Computed values

Compound & Symmetry & Method & Energy above the ground-state hull [meV atom⁻¹] & Crystal binding energy relative to isolated atoms [eV/atom] & Mass density [g/cm^3] & Formation energy per atom including spin-orbit coupling [eV/atom] \\
\hline
Rb2SrPaS4 & P2/m & r²SCAN+rVV10 & 0.0 & 4.80 & 4.34 & -1.949 \\